{"compound": "tetragonal dilithium cyanamide", "space_group": "I4/mmm, #139", "method": "diffusion Monte Carlo on cohesion (with LDA's fixed nodes)", "atomisation energy per atom calculated with diffusion QMC [eV/atom]": 4.83}